Computed values

We ran r²SCAN on MoMn₃N (Pm-3m) and found that its cell volume V is 60.45 Å³ and its number of atoms in the cell is 5.